DFT results

r²SCAN predicts that Pb$_{3}$ZrTiSnO$_{9}$ (Cm) (under biaxial strain of -1.5% in the (010) plane) has a lattice constant a of 9.996 Å, a lattice constant b of 5.787 Å, a lattice constant c of 6.979 Å, a density of 8.421 g/cm³, a mean distance to the nearest neighbour of 2.070 Å and a shortest distance from Sn to its first shell of neighbours of 2.003 Å.

HSE predicts that PbHfO$_{3}$ (lead hafnate) (R3m) (under an applied pressure of 5 GPa) has a lattice constant a of 5.779 Å, a lattice constant c of 7.144 Å, a density of 10.46 g/cm³, a mean distance to the nearest neighbour of 2.094 Å and a change in volume of -3.130 %.

r²SCAN gives MgCd$_{4}$S$_{2}$Se$_{3}$ (R3m) (-3% axial strain in the [0001] direction) a lattice constant a of 4.271 Å, a lattice constant c of 50.45 Å, a density of 4.843 g/cm³, a mean distance to the nearest neighbour of 2.562 Å, a shortest distance from Mg to its first shell of neighbours of 2.532 Å and a longest distance from Mg to its first shell of neighbours of 2.548 Å.

r²SCAN predicts that W$_{3}$RuIr$_{2}$ (P4/mmm) has a lattice constant a of 2.767 Å, a lattice constant c of 11.63 Å, a density of 19.34 g/cm³, a mean distance to the nearest neighbour of 2.742 Å and a shortest distance between two atoms of 2.731 Å.